First-principles data

With r2SCAN + spin-orbit coupling, we obtain for electrons in the conduction band of CuSn2As3 [Cc] (remark: The undoped crystal's own electrons and holes change the coefficient by 10 μV/K or more up to 10¹⁹ per cm³ at 300 K, up to 10²⁰ at 600 K and up to 10²⁰ at 900 K, and the second set's often at heavier doping and lower temperature too. Those values hang on the overlap, and on giving electrons and holes the same relaxation time. r2SCAN can close a real gap) a maximum PF/τ at 300 K of 14 ×10¹⁰ W/(m K² s), a maximum PF/τ at 600 K of 33 ×10¹⁰ W/(m K² s) and a maximum PF/τ at 900 K of 56 ×10¹⁰ W/(m K² s). Calculations on the LiCe2O3H (100) surface [Immm] (8.6 Å film) with DFT (PBEsol) yield a surface energy of 1.2 J/m2. Calculations on antimony trisulfide [P2_1/c] with r2SCAN+rVV10 yield a C44 of 11.4 GPa, a C55 of 23.5 GPa, a C66 of 8.3 GPa, a C15 of -0.1 GPa, a C25 of 1.0 GPa and a C35 of -0.1 GPa. Calculations on HfCu4In [F-43m] with DFT (r2SCAN) yield a Vzz at the Hf nucleus of 0.00 ×10²¹ V/m², a Vzz at the Cu nucleus of -5.30 ×10²¹ V/m², a quadrupole asymmetry parameter for copper of 0.00, an absolute value of the nuclear quadrupole coupling constant of copper of 28.2 MHz, a highest nuclear quadrupole resonance frequency of copper of 14.1 MHz and a Vzz at the In nucleus of 0.00 ×10²¹ V/m². Calculations on RhSbSe [P2_13] with HSE06 + spin-orbit coupling yield an intrinsic carrier conc. (T = 600 K) of 3.5e+15 per cm³ and an intrinsic carrier conc. (T = 900 K) of 2.8e+17 per cm³. Calculations on chalcopyrite cadmium silicon arsenide [I-42d] with r2SCAN+rVV10 yield a r2SCAN Boltzmann-transport lattice thermal conductivity κl along the best-conducting direction at 300 K of 7.70 W/m-K. With r2SCAN+rVV10, we obtain for TeSe2 [R-3m] a cell volume per atom of 31 A^3/atom. With GFN1-xTB (tight binding), we obtain for Ga5P4Sb [I-4m2] a frequency of the lowest Γ-point optical mode (negative values denote imaginary frequencies) of 36.38 cm⁻¹. Calculations on wurtzite lithium chloride with DFT (r2SCAN) yield a maximum thickness-extensional electromechanical coupling k_t² of 8.2 %, a largest d33 over all crystal orientations of 18.3 pC/N, a maximum longitudinal piezoelectric constant e33 of 0.38 C m⁻², a maximum e31,f of 0.36 C m⁻², a highest longitudinal piezoelectric g constant of 355.2 mV m/N and a highest thin-film figure of merit for energy harvesting (e31,f²/ε) of 2.9 GPa. With r2SCAN with HSE06 band edges, we obtain for S vacancy in olivine-type Mg2SiS4 [Pnma] (site 8d at 0.17 0.52 0.25) (remark: further charges may be stable) a trap level Et − Ev (2+/+) of 1.38 eV, a trap depth Ec − Et (2+/+) of 2.65 eV, a trap level Et − Ev (+/0) of 1.73 eV and a trap depth Ec − Et (+/0) of 2.30 eV. With DFT (r2SCAN), we obtain for ZrCuSn2 [P4/nmm] a zirconium phonon band centre of 145 cm⁻¹, a copper phonon band centre of 133 cm⁻¹ and a tin phonon band centre of 125 cm⁻¹. With DFT (r2SCAN), we obtain for FeNi7Rh2 [P-1] a maximum ρλ over the transport axes of 11.7 ×10⁻¹⁶ Ω m² and a degree of transport spin polarisation of 43 %. With r2SCAN+rVV10, we obtain for Immm V3B4(001) on P63/mmc GaS(0001) (remark: this method failed a lab check: work of separation) a work per unit area to separate the interface into two free surfaces of 1.50 J/m2. With DFT (r2SCAN), we obtain for In2GaPSb2 [P3m1] (on the lattice of In2GaAsSb2) a frequency of the lowest Γ-point optical mode (negative values denote imaginary frequencies) of 27.09 cm⁻¹. With DFT (r2SCAN), we obtain for Te 3d core-level photoemission in Pb3SnTe4 [P4/mmm] (reference: NiTe2, in space group 164) a binding energy relative to the valence band maximum of 572.35 eV, a chemical shift of the core level of -0.27 eV, an initial-state component of the XPS chemical shift of -0.75 eV and a final-state screening contribution to the chemical shift of 0.47 eV. With DFT (r2SCAN), we obtain for Y2Cu4AlGe3 [P-4m2] an interband contribution to ε2 at 0.5 eV of 68, an interband contribution to ε2 at 0.75 eV of 34, an interband contribution to ε2 at 1 eV of 25, an interband contribution to ε2 at 1.25 eV of 16, an interband contribution to ε2 at 1.5 eV of 15 and an interband contribution to ε2 at 2 eV of 17. With DFT (r2SCAN), we obtain for LaYZn2Ge2 [P6_3/mmc] a reflectance at 450 nm of 46 %, a reflectance at 550 nm of 48 %, a reflectance at 633 nm of 55 % and a reflectance at 650 nm of 55 %. With DFT (r2SCAN), we obtain for β-beryllium a density of states at the Fermi level of 0.11 per eV per atom. Calculations on P63/mmc Pm(0001) on F-43m SiC(110) with r2SCAN+rVV10 (remark: this method failed a lab check: work of separation) yield a work per unit area to separate the interface into two free surfaces of 3.36 J/m2. Calculations on CuCdVO4 [Cmcm] with DFT (r2SCAN) yield a closest V–O contact distance of 1.71 Å, a closest Cu–O contact distance of 1.88 Å and a closest Cd–O contact distance of 2.28 Å. Calculations on Hf2ZrZn6 [P6/mmm] with DFT (r2SCAN) yield a closest Zn–Zn contact distance of 2.45 Å, a closest Hf–Zn contact distance of 2.93 Å and a closest Zr–Zn contact distance of 2.93 Å. With DFT (r2SCAN), we obtain for Sc2Ru3Sn [P-3m1] an unscreened intraband plasma energy of 4.59 eV, a minimum Drude plasma frequency over polarization directions of 4.40 eV, a lowest plasmon frequency of 13.47 eV, a solar absorptance of an opaque sample of 48 %, a daylight transmittance of a 10 nm film of 25 % and a hyperbolic window width of 0.00 eV. Calculations on Bi2MnPdO6 [R3] with r2SCAN+U and HSE06 yield a low-frequency dielectric constant of 41. Calculations on 99Ru Mössbauer spectroscopy of Y2RuZn2 [C2/m] with DFT (r2SCAN) yield a Ru Mössbauer shift δ (w.r.t. Ru metal) of -0.01 mm/s, a nuclear quadrupole coupling constant of ruthenium of -0.54 mm/s, a Vzz at the Ru nucleus of -6.94 ×10²¹ V/m² and a quadrupole asymmetry parameter for ruthenium of 0.26.